* tetragonal Pt3Ir5 [P4/mmm, No. 123], external pressure of 5 GPa: HSE06 hybrid DFT (remark: without LO-TO splitting) top zone-centre optical mode 211 cm^-1
* T2-Al2MgC2 [P-3m1, No. 164], Sc on the Mg site (Sc_Mg): r2SCAN with HSE06 band edges (remark: further charges may be stable) zero-phonon energy for hole capture at a centre of charge 0 1.84 eV, relaxation energy for hole capture in charge state 0 0.31 eV, average phonon energy ⟨ħω⟩ for hole trapping at a defect of charge 0 74 meV, Huang–Rhys factor (lower bound) for hole capture in the 0 charge state 4.2, classical barrier ΔEb for non-radiative hole capture in the 0 charge state 1.84 eV, emission peak energy for radiative hole capture in charge state 0 1.52 eV
* triclinic SnPbLi2Cl8 [P-1, No. 2]: r2SCAN+rVV10 ΔE_hull 64 meV per atom, cohesive energy Ec 3.23 eV per atom, ρ_calc 3.43 g/cm3, formation enthalpy with spin-orbit coupling -1.510 eV per atom
* monoclinic ThPb2Cl8 [Cm, No. 8]: r2SCAN shifted to the HSE06 gap + spin-orbit coupling energy at which direct absorption first reaches 1 per micrometre 4.07 eV, calculated absorption onset energy minus bandgap 0.28 eV, energy at which direct absorption first reaches 10 per micrometre 4.32 eV, coefficient of direct absorption for 589 nm light 0.00 per μm, ideal PCE at 0.5 μm absorber thickness (direct transitions only) 0.0 %